## stannite-type CdCu2SnTe4, Te monovacancy, in the growth that favours it most
r2SCAN+rVV10 with HSE06 band edges results
remark: further charges may be stable
midgap formation energy: 1.55 eV

## La2MoO6 (I41/acd, #142), O interstitial, in the growth that favours it most
r2SCAN with HSE06 band edges results
midgap formation energy: 2.17 eV

## Ca4AsPO (I4mm), P vacancy, in the growth that favours it most
r2SCAN with HSE06 band edges results
remark: further charges may be stable
midgap formation energy: 0.07 eV

## O5TaV (P21/c, #14), Ta monovacancy, site 4e at 0.44 0.75 0.8, in the growth that favours it most
r2SCAN with HSE06 band edges results
remark: further charges may be stable
midgap formation energy: 7.34 eV

## Er2HfS5 (Pnma, #62), Er on the Hf site, in the growth that favours it most
r2SCAN with HSE06 band edges results
remark: further charges may be stable
midgap formation energy: 0.41 eV

## Ag2AlBSe4 (I-4, #82), H interstitial, in the growth that favours it most
r2SCAN with HSE06 band edges results
midgap formation energy: 1.34 eV

## AgAsIn2S2 (I-4m2, #119), F dopant on a S site, in the growth that favours it most
r2SCAN+rVV10 with HSE06 band edges results
midgap formation energy: 0.96 eV

## YCo3O6 (C2/m), V on Co's site, site 4h at 0 0.17 0.5, in equilibrium with the phases into which the crystal would decompose
r2SCAN with HSE06 band edges results
midgap formation energy: 2.88 eV

## CdCu2GeSTe3 (Cm, #8), Te on the S site, in the growth that favours it most
r2SCAN+rVV10 with HSE06 band edges results
midgap formation energy: 0.01 eV

## spinel In2O4Zn, O interstitial, in the growth that favours it most
r2SCAN with HSE06 band edges results
midgap formation energy: 3.12 eV

## ZnWO3F2 (Cmcm), O on F's site, in the growth that favours it most
r2SCAN with HSE06 band edges results
midgap formation energy: 1.26 eV

## Mg2N3Nb (C2/c, #15), Mg monovacancy, in the growth that favours it most
r2SCAN with HSE06 band edges results
midgap formation energy: 3.71 eV